Computed values

compound; space group; method; unit cell volume (Z = 2) [Å³]
Ca2IrRhZn4; Amm2; PET-OMAD-S (machine-learned potential); 292.5